Calculated properties

Compound & Symmetry & System & Method & Remark & Result \\
\hline
CdTm$_{2}$Ge$_{2}$ & P4/mbm, #127 & p-type transport & HSE06 & - & max. power factor/τ (T = 300 K) 0.017 ×10¹⁰ W/(m K² s); max. power factor/τ (T = 600 K) 0.21 ×10¹⁰ W/(m K² s); max. power factor/τ (T = 900 K) 1.1 ×10¹⁰ W/(m K² s) \\
La2Te2S & Cmc21 & electrons & HSE06+SOC & - & max. power factor/τ (T = 300 K) 3.2 ×10¹⁰ W/(m K² s); max. power factor/τ (T = 600 K) 8.8 ×10¹⁰ W/(m K² s); max. power factor/τ (T = 900 K) 14 ×10¹⁰ W/(m K² s) \\
Ca2W3O8 & Cm & holes & HSE06+SOC & - & max. power factor/τ (T = 300 K) 11 ×10¹⁰ W/(m K² s); max. power factor/τ (T = 600 K) 16 ×10¹⁰ W/(m K² s); max. power factor/τ (T = 900 K) 17 ×10¹⁰ W/(m K² s) \\
CsCl-type barium telluride & - & p-type transport & r²SCAN+SOC & The undoped crystal's own electrons and holes change the coefficient by 10 μV/K or more up to 10¹⁸ per cm³ at 900 K, and the second set's often at heavier doping and lower temperature too. Those values hang on the gap, and on giving electrons and holes the same relaxation time. r2SCAN usually makes a gap too narrow. HSE06 gives these bands a gap of 1.42 eV & (S²σ/τ)_max at room temperature subject to abs(S) ≥ 100 μV/K 14 ×10¹⁰ W/(m K² s) \\
InSiS3 & P-31m & electrons & r²SCAN+SOC & - & (S²σ/τ)_max at room temperature subject to abs(S) ≥ 100 μV/K 1.9 ×10¹⁰ W/(m K² s); (S²σ/τ)_max at T = 600 K subject to abs(S) ≥ 100 μV/K 24 ×10¹⁰ W/(m K² s) \\
Sr4Al6CrO16 & I-4m2 & electrons & r²SCAN+SOC & The electrons are so heavy that they may hop rather than move in bands, which the calculation assumes & max. power factor/τ (T = 300 K) 2.9 ×10¹⁰ W/(m K² s); max. power factor/τ (T = 600 K) 2.1 ×10¹⁰ W/(m K² s); max. power factor/τ (T = 900 K) 1.5 ×10¹⁰ W/(m K² s) \\
IrAsSe & Pca2$_{1}$, #29 & p-type transport & HSE06+SOC & - & max. power factor/τ (T = 300 K) 26 ×10¹⁰ W/(m K² s); max. power factor/τ (T = 600 K) 52 ×10¹⁰ W/(m K² s); max. power factor/τ (T = 900 K) 71 ×10¹⁰ W/(m K² s) \\
Sn$_{2}$Cd$_{2}$As$_{3}$P & C2, #5 & p-type transport & HSE06+SOC & - & (S²σ/τ)_max at room temperature subject to abs(S) ≥ 100 μV/K 6.0 ×10¹⁰ W/(m K² s); (S²σ/τ)_max at T = 600 K subject to abs(S) ≥ 100 μV/K 27 ×10¹⁰ W/(m K² s) \\